DFT results

LaMn2Ge2N (Cmmm, #65)
functional: GGA-PBEsol
cell volume (12 atoms): 176.4 Å³

Li3N (Pm-3m, #221)
functional: WC
cell volume (Z = 1): 59.25 Å³
volume per atom: 14.81 Å³

stannite-type Cu2CdSnTe4
functional: r2SCAN+rVV10
cell volume: 475.5 Å³
number of atoms in the cell: 16

CN6O (Pnma, #62)
functional: rVV10
cell volume (32 atoms): 419.2 Å³

PbSiGe2 (P-4m2, #115)
functional: DFT-LDA
cell volume (4 atoms): 102.4 Å³

Sr2Rh3As3 (Immm, #71)
functional: r2SCAN meta-GGA
cell volume (32 atoms): 642.6 Å³
volume per atom: 20.08 Å³

rorisite (CaFCl) (P4/nmm, #129)
functional: r2SCAN meta-GGA
cell volume: 103.0 Å³
number of formula units Z: 2
volume per atom: 17.16 Å³

GaSc2Al2N5 (C2)
functional: GGA-PBEsol
cell volume (20 atoms): 241.3 Å³
volume per atom: 12.06 Å³

C2Si3 (C2/m, #12)
functional: r2SCAN meta-GGA
cell volume: 243.2 Å³
number of formula units Z: 4

CdZn3S3Se (P3m1, #156)
functional: Stillinger-Weber (force field)
cell volume (8 atoms): 174.4 Å³

Ba9Sn5Br16 (R-3m, #166)
functional: r2SCAN meta-GGA
cell volume (hexagonal axes): 3335 Å³
number of atoms in the cell: 90
volume per atom: 37.06 Å³

AlAsO4 (I-4, #82)
functional: GGA-PBEsol
cell volume: 198.5 Å³
number of formula units Z: 2